r2SCAN+rVV10 predicts that Cs2NiP2S6 in P21/c has a S_vib at 50 K of 59 J/(mol K), a S_vib at 100 K of 143 J/(mol K), a S_vib at 200 K of 272 J/(mol K), a S_vib at 298 K of 362 J/(mol K), a S_vib at 600 K of 540 J/(mol K) and a S_vib at 1000 K of 676 J/(mol K).
r2SCAN predicts that Ti5Mn2Ga in I4/mmm has a formation energy relative to the convex hull of 20 meV atom⁻¹, a cohesion energy of 4.30 eV atom⁻¹, a total DOS at the Fermi energy of 0.65 per eV per atom, a bare linear specific-heat coefficient γb of 12.24 mJ/(mol K²) and a density ρ of 5.81 g/cm3.
r2SCAN+rVV10 gives BaPdSb3 in Cmcm a formation energy relative to the convex hull of 62 meV atom⁻¹, a cohesion energy of 3.69 eV atom⁻¹, a total DOS at the Fermi energy of 0.40 per eV per atom, a bare linear specific-heat coefficient γb of 4.75 mJ/(mol K²), a density ρ of 7.21 g/cm3 and a ΔHf (incl. SOC) of -0.681 eV atom⁻¹.
r2SCAN gives Ni6Pd5Pt in Immm a formation energy relative to the convex hull of 48 meV atom⁻¹, a cohesion energy of 4.50 eV atom⁻¹, a total DOS at the Fermi energy of 1.23 per eV per atom, a bare linear specific-heat coefficient γb of 34.7 mJ/(mol K²), a density ρ of 11.54 g/cm3 and a ΔHf (incl. SOC) of 0.007 eV atom⁻¹.
r2SCAN gives Ir4O24Sr11 in I41/a an isochoric heat capacity CV at T = 50 K of 187 J/(mol K), an isochoric heat capacity CV at T = 100 K of 406 J/(mol K), an isochoric heat capacity CV at T = 200 K of 667 J/(mol K), an isochoric heat capacity CV at T = 298 K of 796 J/(mol K), an isochoric heat capacity CV at T = 600 K of 920 J/(mol K) and an isochoric heat capacity CV at T = 1000 K of 952 J/(mol K).
r2SCAN predicts that ZrPt5Sb in P4/mmm has a formation energy relative to the convex hull of 12 meV atom⁻¹, a cohesion energy of 6.01 eV atom⁻¹, a total DOS at the Fermi energy of 0.45 per eV per atom, a bare linear specific-heat coefficient γb of 7.42 mJ/(mol K²), a density ρ of 15.91 g/cm3 and a ΔHf (incl. SOC) of -0.727 eV atom⁻¹.
r2SCAN gives Ba3MgRh2O9 in P63/mmc an isochoric heat capacity CV at T = 50 K of 63 J/(mol K), an isochoric heat capacity CV at T = 100 K of 144 J/(mol K), an isochoric heat capacity CV at T = 200 K of 253 J/(mol K), an isochoric heat capacity CV at T = 298 K of 304 J/(mol K), an isochoric heat capacity CV at T = 600 K of 354 J/(mol K) and an isochoric heat capacity CV at T = 1000 K of 366 J/(mol K).
r2SCAN gives Mo2Pd9Zn in P4/mmm a formation energy relative to the convex hull of 60 meV atom⁻¹, a cohesion energy of 4.26 eV atom⁻¹, a total DOS at the Fermi energy of 0.61 per eV per atom, a bare linear specific-heat coefficient γb of 17.3 mJ/(mol K²) and a density ρ of 11.33 g/cm3.